Simulation summary

Crystal, Symmetry, System, Method, Remark, Result
sphalerite (ZnS), -, Cl–H defect pair (Cl(S)–H(i)), HSE06 hybrid DFT, Cl_S–H_i(+2) is lower with its parts further apart; shallow levels aren't counted, maximum stable defect charge q 2 e
C9H8N3O5SV, #11, -, r2SCAN+rVV10 shifted to the HSE06 gap, -, photon energy at which the direct absorption coefficient reaches 10 μm⁻¹ 1.43 eV; ideal solar conversion efficiency of a 0.5 micron thick PV cell without phonon-assisted absorption 32.6 %
BiAgCa, #189, -, r2SCAN+rVV10, -, V_zz at the Ca nucleus 1.01 ×10²¹ V/m²; electric field gradient asymmetry η at the calcium nucleus 0.21; absolute value of eQV_zz/h at the calcium nucleus 0.995 MHz; maximum calcium nuclear quadrupole resonance (NQR) frequency 0.212 MHz; V_zz at the Ag nucleus 1.61 ×10²¹ V/m²; electric field gradient asymmetry η at the silver nucleus 0.11
B3 BeS, -, -, r2SCAN meta-GGA, -, total (electronic + ionic) dielectric constant 7
SrCaZr2O6, Imm2, -, HSE03+SOC, -, computed energy band gap 5.0 eV
AuCu3-type Sn3Pr, -, -, r2SCAN meta-GGA, -, modulus of rigidity (G) 20.7 GPa; elastic modulus (E) 55.6 GPa; Poisson's coefficient ν 0.35; D_calc 7.56 g/cm³; bulk modulus −V(∂P/∂V) 60.5 GPa; A^U 1.3
Al4B6O15, #146, -, r2SCAN+rVV10, -, D_calc 2.83 g/cm³; formation energy ΔE_cp relative to the most competing phases 11 meV per atom; atomisation energy per atom 6.71 eV per atom
IrRh6Mg, #225, -, r2SCAN meta-GGA, -, C11 388 GPa; C12 190 GPa; C44 184 GPa
BaAl2O7B2, #155, -, r2SCAN meta-GGA, -, hull distance 18 meV per atom; atomisation energy per atom 6.52 eV per atom; D_calc 3.02 g/cm³
In2Se2S, #8, -, MACE-MPA-0+D3(BJ) (machine-learned potential), -, ΔH_f -0.6 eV per atom
Sr3NaSb2H, #71, -, r2SCAN+rVV10, -, energy separation between the two highest valence bands 0.22 eV
m-ZrO2, -, La–Sr defect pair (La(Zr)–Sr(Zr)), r2SCAN meta-GGA, -, pair binding energy for La(Zr)[-1] + Sr(Zr)[-2] ⇌ (La(Zr)–Sr(Zr))[-3] (> 0 is attractive) -0.18 eV
GaAu3Y2, #25, -, r2SCAN meta-GGA, -, real part of the dielectric function at 633 nm -6.5; imaginary permittivity ε″ at 633 nm 11
Ga3FeFr4S8, #1, -, r2SCAN+rVV10, -, "unsigned on-site spin magnetic moment (Fe, w/ SOC) 3.61 Bohr magnetons"
ThP2, Pnma, -, r2SCAN meta-GGA, -, C_abs/V of a small sphere in water (400–700 nm) 7.1 μm²/μm³; C_abs/V of a small sphere in water (700–1350 nm) 2.3 μm²/μm³
AgB, #166, -, r2SCAN+rVV10, -, density of states within about 0.2 eV of the Fermi energy 0.250 states/eV per atom; direction-averaged Drude plasma frequency 7.270 eV; in-plane Drude plasma frequency 7.744 eV; Drude plasma frequency for light polarized along c 6.215 eV; directionally averaged resistivity–mean free path product 9.553 10⁻¹⁶ Ω m²; resistivity–mean free path product in the basal plane 7.891 10⁻¹⁶ Ω m²